Simulation summary

Compound, Symmetry, Theory, Result
PtCu3Al3, R3m, HSE, formation enthalpy -0.31 eV atom⁻¹
Sc₄CuC₂S, "P6̄m2, No. 187", r²SCAN, ε2^inter(3 eV) 12; ε2^inter(5 eV) 6.6